Simulation summary

With r²SCAN, we obtain for YMg6Ag2 (P4/mmm) an Y 4d contribution to N(EF) in states per eV per Y atom of 1.20 and an Ag 4d contribution to N(EF) in states per eV per Ag atom of 0.039. With r²SCAN, we obtain for ScNi2RuC (P4/mmm) a Sc 3d contribution to N(EF) in states per eV per Sc atom of 0.15, a Ni 3d contribution to N(EF) in states per eV per Ni atom of 0.45, a Ru 4d contribution to N(EF) in states per eV per Ru atom of 0.62 and a C 2p contribution to N(EF) in states per eV per C atom of 0.27. With r²SCAN, we obtain for Ag4NiY5 (P4/mmm) an Y 4d contribution to N(EF) in states per eV per Y atom of 0.77, a Ni 3d contribution to N(EF) in states per eV per Ni atom of 0.54 and an Ag 4d contribution to N(EF) in states per eV per Ag atom of 0.060. Calculations on PdAsTe4 (P2/m) with r2SCAN+rVV10 yield a Pd 4d contribution to N(EF) in states per eV per Pd atom of 0.24, an As 4s contribution to N(EF) in states per eV per As atom of 0.14, an As 4p contribution to N(EF) in states per eV per As atom of 0.093, a Te 5s contribution to N(EF) in states per eV per Te atom of 0.016 and a Te 5p contribution to N(EF) in states per eV per Te atom of 0.63. Calculations on SnTiHfC (P63mc) with r²SCAN yield a Hf 5d contribution to N(EF) in states per eV per Hf atom of 0.47, a Ti 3d contribution to N(EF) in states per eV per Ti atom of 0.78, a Sn 5s contribution to N(EF) in states per eV per Sn atom of 0.022, a Sn 5p contribution to N(EF) in states per eV per Sn atom of 0.21 and a C 2p contribution to N(EF) in states per eV per C atom of 0.056. Calculations on U3K3GeS8 (R-3m) with r2SCAN+rVV10 yield a U 6d contribution to N(EF) in states per eV per U atom of 0.16, a U 5f contribution to N(EF) in states per eV per U atom of 0.90, a Ge 4s contribution to N(EF) in states per eV per Ge atom of 0.00, a Ge 4p contribution to N(EF) in states per eV per Ge atom of 0.003 and a S 3p contribution to N(EF) in states per eV per S atom of 0.042. Calculations on Sn4PdRhCa2 (Amm2) with r²SCAN yield a Ca 3d contribution to N(EF) in states per eV per Ca atom of 0.27, a Rh 4d contribution to N(EF) in states per eV per Rh atom of 0.44, a Pd 4d contribution to N(EF) in states per eV per Pd atom of 0.18, a Sn 5s contribution to N(EF) in states per eV per Sn atom of 0.080 and a Sn 5p contribution to N(EF) in states per eV per Sn atom of 0.32. Calculations on Al3AgCa (Cmcm) with r²SCAN yield a Ca 3d contribution to N(EF) in states per eV per Ca atom of 0.32, an Ag 4d contribution to N(EF) in states per eV per Ag atom of 0.046 and an Al 3p contribution to N(EF) in states per eV per Al atom of 0.35. With r²SCAN, we obtain for In2Zn15Sr2 (R-3m) a Sr 4d contribution to N(EF) in states per eV per Sr atom of 0.53, a Zn 3d contribution to N(EF) in states per eV per Zn atom of 0.005, an In 5s contribution to N(EF) in states per eV per In atom of 0.025 and an In 5p contribution to N(EF) in states per eV per In atom of 0.25. With r²SCAN, we obtain for AlPdLa2 (R3m) a La 5d contribution to N(EF) in states per eV per La atom of 1.04, a La 4f contribution to N(EF) in states per eV per La atom of 0.17, a Pd 4d contribution to N(EF) in states per eV per Pd atom of 0.23 and an Al 3p contribution to N(EF) in states per eV per Al atom of 0.65. Calculations on Sn4Cu4Ti3 (Immm) with r²SCAN yield a Ti 3d contribution to N(EF) in states per eV per Ti atom of 1.03, a Cu 3d contribution to N(EF) in states per eV per Cu atom of 0.054, a Sn 5s contribution to N(EF) in states per eV per Sn atom of 0.010 and a Sn 5p contribution to N(EF) in states per eV per Sn atom of 0.12. Calculations on Mg3La2Sr (P4/mmm) with r²SCAN yield a Sr 4d contribution to N(EF) in states per eV per Sr atom of 0.97, a La 5d contribution to N(EF) in states per eV per La atom of 1.24 and a La 4f contribution to N(EF) in states per eV per La atom of 0.13.